First-principles data

Q: What does optB86b-vdW give for AsInS<sub>3</sub> (space group Cmc2<sub>1</sub>)?
A: The net moment per formula unit is 0.00 μB.